Calculated properties

| Formula | Symmetry | Functional | Result |
|---|---|---|---|
| Zr2NiP2 | P63/mmc | GGA-PBEsol | volume of the conventional unit cell 156.5 Å³; number of atoms in the cell 10; volume per atom 15.65 Å³ |
| LiMn2ZrSe6 | P-3m1 | r2SCAN+rVV10 | conventional cell volume (10 atoms) 214.3 Å³ |
| Hg3ZnSeTe3 | Pmm2 | GGA-PBEsol | unit cell volume 250.6 Å³; number of formula units Z 1; volume per atom 31.32 Å³ |
| double perovskite Sr2TmRuO6 | - | r²SCAN | volume of the conventional unit cell 267.8 Å³; number of formula units Z 2 |
| SbF5 | C2/c | r2SCAN+rVV10 | cell volume V 320.9 Å³; number of formula units Z 4 |
| InGaAs2 | P3m1 | GGA-PBE | cell volume V 320.7 Å³; number of formula units Z 3 |
| PdAgZnCd | F-43m | r2SCAN+SOC | unit cell volume (Z = 4) 260.3 Å³ |
| Na2AcYS4 | P2/m | PET-MAD-S 1.6 (machine-learned potential) | unit cell volume 199.0 Å³; number of formula units Z 1 |